DFT results

## 2H-MoTe2 (P63/mmc)
rev-vdW-DF2 results
unit cell volume (6 atoms): 153.1 Å³

## orthorhombic PtSi (Pnma)
HSEsol results
unit cell volume (Z = 4): 117.3 Å³

## Na2Li3(N3)5 (P-1)
r2SCAN results
unit cell volume: 240.0 Å³
number of formula units Z: 1

## Na2CaNi (Cmcm)
r2SCAN results
unit cell volume (Z = 4): 480.0 Å³